Calculated properties

compound	symmetry	theory	result
Sc3Ir4In	Im-3m	r2SCAN meta-GGA	cell volume V 264.2 Å³; number of formula units Z 2
Zr8CuAgGa2	P422	HSE06 hybrid DFT	volume of the unit cell (12 atoms) 243.3 Å³; volume per atom 20.27 Å³